First-principles data

DFT-PBE gives L12 FePt3 [Pm-3m] (remark: not the ground state) a total magnetic moment of 4.17 μB per formula unit.

DFT (r2SCAN) predicts that Y$_3$Pa$_4$C$_{10}$ [I4/mmm, No. 139] has a total magnetic moment of 0.00 μB per formula unit.